Calculated properties

crystal  symmetry  system  method  remark  result  experiment
Gd2RuPt  P4/mmm  -  r²SCAN+rVV10  -  ΔEf -0.76 eV atom⁻¹  -
Pd3RuAs2  Ibam  -  r²SCAN  -  average Bader charge of Ru -0.02 e; average Bader charge of Pd -0.04 e; average Bader charge of As 0.07 e  -
AgBr2Cl  Cm  -  r²SCAN+rVV10 shifted to the HSE06 gap  -  refractive index n (λ → ∞) 2.54; high-frequency relative permittivity 6.44; n(589 nm) 3.11; birefringence Δn at long wavelengths 1.558; optical birefringence at 589 nm 2.563; E_onset (direct absorption, α = 1/μm) 2.11 eV  -
RuRhBaO6  P312  600 K  r²SCAN  -  lattice thermal conductivity κL in the a direction 3.5 W/(m·K); phonon thermal conductivity along b 3.5 W/(m·K); lattice thermal conductivity along the c axis 1.4 W/(m·K)  -
Pt3Rh  I4/mmm  -  r²SCAN  -  total magnetic moment per atom 0.52 Bohr magnetons per atom  -
VTaF6  R-3m  -  r²SCAN+U  -  Ta–F nearest-neighbor distance 1.98 angstrom; V–F nearest-neighbor distance 2.07 angstrom  -
largely disordered Pb–a-ZrO2 interface  -  -  r²SCAN  a learned potential made the glass; this method failed its lab check  WF_eff 3.953 eV  -
Fm-3m KI(100)/P-3m1 CaZn2As2(0001) interface  -  -  r²SCAN+rVV10  -  work per unit area to separate the interface into two free surfaces 0.321 J/m²; shortest film–substrate distance 2.90 angstrom; interfacial dipole -0.987 eV  -
GaK4Br5  I4  -  LAK  doubtful: it includes the strain energy of another functional's geometry  ΔEf -1.85 eV atom⁻¹  -
C3H11NO7P2Zn  P-1  -  r²SCAN+rVV10  -  hole effective mass along a direction 13° from [11−1] 5.8 m_e; hole effective mass along a direction 18° from [1−1−1] 8.3 m_e  -
3R-MoSe2  -  uniaxial strain ε = +1% along [1-100]  DFT-LDA  -  lowest zone-center optical phonon frequency (negative if imaginary) 167.2 1/cm  -
Sc2CSe  Fd-3m  -  r²SCAN  -  ΔEf -1.35 eV atom⁻¹  -
InAuPtPd  Pmmm  -  r²SCAN  -  plasma energy ħω_p along a 4.5 eV; ωp (E ∥ b) 3.6 eV; plasma energy along the c axis 3.3 eV  -
BeMgS2  I-42d  Cl_S, in the growth environment that most promotes this defect  r²SCAN with HSE06 band edges  further charges may be stable  defect formation energy at mid-gap 0.30 eV  -
Ga2GeSe  I-42d  -  r²SCAN  -  energy separation between the two highest valence bands 0.00 eV  -
EuAg4In8  I4/mmm  -  r²SCAN  -  elastic stiffness C11 84.8 GPa; elastic stiffness C12 55.1 GPa; elastic stiffness C13 43.1 GPa; elastic stiffness C33 87.4 GPa; elastic stiffness C44 19.1 GPa; elastic stiffness C66 20.0 GPa  -
Ga4Au3PtCa2  P-4m2  -  r²SCAN  -  total DOS at the Fermi energy calculated with SOC 0.39 per eV per atom  -
h-BN  -  uniaxial strain ε = +0.5% along [11-20]  HSE06+BSE  -  Eb (lowest direct exciton) 0.801 eV; spectral position of the lowest-energy bright exciton 5.186 eV; index of refraction n at a wavelength of 589 nm accounting for electron-hole attraction 2.188  unstrained BN (hBN, P63/mmc): exciton binding energy = 149 meV (single crystal, optical absorption and cathodoluminescence); unstrained BN (hexagonal (graphite-like), P63/mmc): refractive index = 1.8 (300 K, infrared)
Li4HoSc3Se8  R-3m  -  r²SCAN  -  me* 0.67 m_e  -
AgIBr  P-1  -  r²SCAN+rVV10  -  elastic stiffness C44 11.3 GPa; elastic stiffness C55 4.0 GPa; elastic stiffness C66 6.8 GPa; elastic stiffness C14 -2.1 GPa; elastic stiffness C15 -4.2 GPa; elastic stiffness C16 -1.9 GPa  -
MoRh2Ba3O9  P6_3/mmc  -  r²SCAN  -  K0 144 GPa  -
ScBiSe3  P2_1/m  600 K  r²SCAN+rVV10  -  size of cubic forces relative to harmonic forces in per cent for classical thermal motion 28; % of heat-carrying phonon scattering from 4ph processes 16; off-diagonal contribution to lattice thermal conductivity in percent 18  -
NaTmS2O8  P2_1/m  300 K  r²SCAN  -  median heat-carrier speed in the least thermally conductive direction 1.3 km s⁻¹; median phonon lifetime (heat-carrying modes, minimum-κ direction) 14 ps  -
Hf2AsP  P6_3/mmc  -  r²SCAN  -  Fermi-level density of states 0.23 per eV per atom  -
Na2SnSiO7C  P2_1/m  -  HSE  -  theoretical direct gap Eg^dir 5.24 eV; bandgap calculated with spin–orbit coupling (SOC) 5.24 eV; theoretical minimum direct band gap with spin-orbit coupling 5.24 eV  -
C6H2Br2N2O  P2_12_12_1  at 1 GPa  OFR2  doubtful  harmonic mean of the directional hole effective masses 5.749 m_e  -
Sc3YSb4  Cmmm  -  HSE  -  bandgap calculated with spin–orbit coupling (SOC) 0.00 eV  -
MnTl2Br3Cl  Immm  -  r²SCAN+U+rVV10  -  main component Vzz of the EFG tensor at Tl -5.09 ×10²¹ V/m²; thallium electric field gradient (EFG) asymmetry parameter 0.53; main component Vzz of the EFG tensor at Mn -1.19 ×10²¹ V/m²; manganese electric field gradient (EFG) asymmetry parameter 0.53; modulus of the manganese nuclear quadrupole coupling e²Qq/h 9.52 MHz; Mn NQR frequency ν_NQR (highest line) 2.72 MHz  -
a-Se31Te27Sb22Ge20  -  -  r²SCAN+rVV10  a learned potential made the glass  average BEC of Ge 2.26 e; average BEC of Sb 2.99 e; average BEC of Se -2.17 e; average BEC of Te -1.66 e  -
C7H3BrFNO3  P2_1  -  r²SCAN+rVV10  -  ΔEf -0.22 eV atom⁻¹  -
EuSbO2Br  Cmcm  -  r²SCAN  -  me*[001] 0.45 m_e; conduction-band effective mass along a 0.57 m_e; electron effective mass along b 1.7 m_e  -
SnTe5  -  (100) film, approximately 11 Å thick  HSEsol+SOC  -  theoretical energy band gap 0.00 eV  -